film of Gd<sub>2</sub>O<sub>3</sub>(110) on Cu<sub>3</sub>VS<sub>4</sub>(110)
functional: r2SCAN+rVV10
interfacial work of separation: 1.12 J/m^2
shortest distance across the interface: 1.84 Å
interface dipole Δ: -1.44 eV

film of Sb<sub>2</sub>Se<sub>3</sub>(101) on CdF<sub>2</sub>(110)
functional: r2SCAN+rVV10
interfacial work of separation: 0.41 J/m^2
shortest distance across the interface: 2.50 Å
interface dipole Δ: 0.14 eV

film of SrPd<sub>5</sub>(10-10) on Ta<sub>2</sub>N(0001), lattice match 3
functional: r2SCAN+rVV10
interfacial work of separation: 5.07 J/m^2
shortest distance across the interface: 2.40 Å
ΔΦ (film relative to the substrate): 0.443 eV

film of SrCuAs(11-20) on ThSe<sub>2</sub>(001)
functional: r2SCAN+rVV10
interfacial work of separation: 1.42 J/m^2
shortest distance across the interface: 2.47 Å
interface dipole Δ: -0.43 eV

film of CuInS<sub>2</sub>(110) on Mg<sub>2</sub>Ge(110)
functional: r2SCAN+rVV10
interfacial work of separation: 1.05 J/m^2
shortest distance across the interface: 2.36 Å
interface dipole Δ: 0.65 eV

film of V<sub>2</sub>AlC(0001) on Sb<sub>2</sub>Te<sub>2</sub>Se(0001)
functional: r2SCAN+rVV10
remark: this method failed a lab check: work of separation
interfacial work of separation: 1.94 J/m^2

Cmcm ScGe2(010) on Fm-3m NaCl(100)
functional: r2SCAN+rVV10
remark: this method failed a lab check: work of separation
interfacial work of separation: 0.92 J/m^2

Fd-3m Si(110) on Fm-3m K2Se(110)
functional: r2SCAN+rVV10
interfacial work of separation: 0.807 J/m^2
shortest distance across the interface: 2.34 Å
interface dipole Δ: 2.85 eV

I4/mmm RbAgO(100) on I-42d CuGaSe2(103)
functional: r2SCAN+rVV10
interfacial work of separation: 0.910 J/m^2
shortest distance across the interface: 1.82 Å
interface dipole Δ: -2.54 eV

Cmce BaB2Se6(001) on P3121 BeF2(10-11)
functional: r2SCAN+rVV10
interfacial work of separation: 0.426 J/m^2
shortest distance across the interface: 2.31 Å
interface dipole Δ: -0.0769 eV

P63mc PbI2(0001) [4H polytype] on Pm-3m BaSnO3(110)
functional: r2SCAN+rVV10
interfacial work of separation: 0.480 J/m^2
shortest distance across the interface: 2.24 Å
interface dipole Δ: 0.991 eV

film of CoGe(100) on CuBSe<sub>2</sub>(110)
functional: r2SCAN+rVV10
remark: this method failed a lab check: work of separation
interfacial work of separation: 1.42 J/m^2